Computed values

Crystal	Space group	Theory	Density [g/cm³]	Energy above competing phases [meV/atom]	Cohesive energy [eV/atom]
Ba3Cr2MoO9	P63/mmc	r2SCAN	6.41	-50	5.74